cubic Pt3 Sn1 [Fm$\bar{3}$m] | DFT (LDA) | volume of the conventional unit cell (16 atoms) 254.3 Å³ | volume per atom 15.89 Å³
monoclinic Hf1 Si4 Zr1 [P2/c] | DFT-PBEsol | volume of the conventional unit cell 191.7 Å³ | number of formula units Z 2
α-tin [Fd$\bar{3}$m] | DFT-PBEsol | volume of the conventional unit cell 280.5 Å³ | number of atoms in the cell 8
LaYO4 [Cm] | MACE-MPA-0+D3(BJ) (machine-learned potential) | volume of the conventional unit cell (12 atoms) 170.0 Å³